Calculated properties

Within r2SCAN+U, at the excited state's structure, GdYSiO$_{5}$ [No. 14] is found to have a depth of Ce³⁺'s 5d level below the conduction band of 0.83 eV.